BaDy2S4(1 0 0) in Pnma, Ba-terminated, with S beneath, from the bulk band edges | HSE06 (remark: 4f levels left out) | surface electron affinity: 2.25 eV